crystal; symmetry; functional; result
hexagonal YNi3B2; P6/mmm, no. 191; vdW-DF2; cell volume (Z = 1) 72.01 Å³
trigonal Ni3RhPt2; P3m1, no. 156; MACE-MPA-0 (machine-learned potential); unit cell volume (Z = 1) 80.26 Å³
monoclinic AgMnS2; Cm, no. 8; r2SCAN; unit cell volume (Z = 2) 149.7 Å³
monoclinic Li2CuGa3; C2/c, no. 15; r2SCAN; "unit cell volume 359.8 Å³; number of atoms in the cell 24"
rhombohedral BaSrAuAl; R3m, no. 160; r2SCAN+rVV10; cell volume V (hexagonal axes, Z = 3) 449.0 Å³
sulvanite-type copper tantalum telluride; -; r2SCAN+rVV10; "cell volume V 205.7 Å³; number of atoms in the cell 8; volume per atom 25.71 Å³"
CdCu3O4; R3m; r2SCAN; unit cell volume (hexagonal axes, Z = 3) 293.7 Å³
Ga2SbP; P-4m2; PBEsol; "unit cell volume (4 atoms) 96.25 Å³; volume per atom 24.06 Å³"
tetragonal TaMnPd6; P4/mmm, no. 123; PET-OMat-S (machine-learned potential); "cell volume 122.5 Å³; number of atoms in the cell 8"
ScHf2ZrP4; P2/m; r2SCAN; cell volume V (8 atoms) 145.5 Å³
Y2MgO4; Pbca; r2SCAN; "unit cell volume 357.8 Å³; number of formula units Z 4"
GaAlP2; P-4m2; PET-OMat-S+D3(BJ) (machine-learned potential); "volume of the conventional unit cell 80.86 Å³; number of atoms in the cell 4"
trigonal Ge2CdS2Te; P3m1, no. 156; r2SCAN; cell volume (Z = 1) 140.1 Å³
cubic Li2VNbO6; Fm-3m, no. 225; PBEsol; "unit-cell volume 440.5 Å³; number of formula units Z 4"
Ba2Mn2Zn2As2Te3; I-4m2; r2SCAN+rVV10; "cell volume V 601.3 Å³; number of formula units Z 2"
LiLu4ScS8; F-43m; optB88-vdW; cell volume V (Z = 4) 1329 Å³
Pd8Ge; I4/mmm; PBEsol; "unit cell volume 260.5 Å³; number of formula units Z 2; volume per atom 14.47 Å³"
orthorhombic MoPO4; Imma, no. 74; r2SCAN+U; "cell volume 984.2 Å³; number of atoms in the cell 72"
cubic Sc2RuAu; Fm-3m, no. 225; PET-MAD-S 1.6 (machine-learned potential); "volume of the conventional unit cell (16 atoms) 280.2 Å³; volume per atom 17.52 Å³"
monoclinic Ca2AgBiTe4; P2/m, no. 10; optPBE-vdW; "conventional cell volume 257.5 Å³; number of formula units Z 1; volume per atom 32.18 Å³"
monoclinic In3GaS4Te2; Cm, no. 8; r2SCAN; "unit cell volume 613.4 Å³; number of formula units Z 2"
monoclinic ZnCoW2O8; P2, no. 3; r2SCAN+U; "volume of the unit cell 133.0 Å³; number of formula units Z 1"
monoclinic CsLiCdBr4; P2_1/m, no. 11; r2SCAN+rVV10; "unit cell volume 449.1 Å³; number of formula units Z 2"
rhombohedral LiCa3AlAs2S2; R3m, no. 160; r2SCAN+rVV10; volume of the unit cell (hexagonal axes, Z = 3) 587.2 Å³
rock-salt SnS; Fm-3m; vdW-DF-cx; "unit-cell volume (Z = 4) 191.6 Å³; volume per atom 23.95 Å³"
monoclinic BaPbF2ClI; Pm, no. 6; SevenNet-l3i5+D3(BJ) (machine-learned potential); "unit cell volume 303.3 Å³; number of atoms in the cell 12"
monoclinic CdHg5S6; Pm, no. 6; SevenNet-l3i5+D3(BJ) (machine-learned potential); volume of the unit cell (12 atoms) 311.5 Å³
rhombohedral YScB2O6; R-3, no. 148; r2SCAN; "unit-cell volume (hexagonal axes) 327.8 Å³; number of formula units Z 3; volume per atom 10.93 Å³"
LaSbS2F2; Pmn21; r2SCAN+rVV10; conventional cell volume (Z = 2) 228.6 Å³
monoclinic WMo2Te6; C2/m, no. 12; r2SCAN+rVV10; "unit cell volume (Z = 2) 465.7 Å³; volume per atom 25.87 Å³"
orthorhombic yttrium tritelluride; Cmcm, no. 63; PBE; "volume of the unit cell 511.4 Å³; number of formula units Z 4"
orthorhombic La2GeP; Cmcm, no. 63; r2SCAN; unit-cell volume (16 atoms) 444.6 Å³